| formula | space group | case | theory | result |
|---|---|---|---|---|
| Sn3PbSi2 | Imm2, orthorhombic | ε_biax = +3.6% in the (100) plane | PBEsol+D3 | density of states within about 0.2 eV of the Fermi level 0.171 states/eV per atom |
| AuSc5Se4 | I4/m, tetragonal | - | r2SCAN | reflectance (450 nm) 37 %; reflectance (550 nm) 44 %; reflectance (633 nm) 48 %; reflectance (650 nm) 50 % |
| CaLaPdSn2 | C2/m | - | r2SCAN | mean interband ε2 from 800 to 2500 nm 18 |
| AlVW | P3m1 | - | PBEsol | lowest optical phonon at the zone centre (negative if imaginary) 177.4 cm⁻¹; resistivity from phonons at 300 K (in the basal plane) 13.72 μΩ cm; resistivity from phonons at 300 K (along c) 20.67 μΩ cm; electron-phonon coupling constant λ 0.204; electrons' mean free path at 300 K 11.77 nm |
| Ba2SrAlSi2 | Ibam, orthorhombic | - | r2SCAN | density 3.78 g/cm³ |
| Sr2Th4H13 | P3m1 | - | the RPA on the volume (on r2SCAN's orbitals) | volume by the RPA 13.23 Å³ per atom |
| Ba2ScPd3As4 | P-4m2, tetragonal | - | r2SCAN | quadrupole coupling size (Sc) 11.2 MHz; highest NQR line (Sc) 2.40 MHz |
| Zr2RuGe2(100) surface | P4/mbm, tetragonal | 12.9 Å thin film | PBEsol | work function 4.01 eV |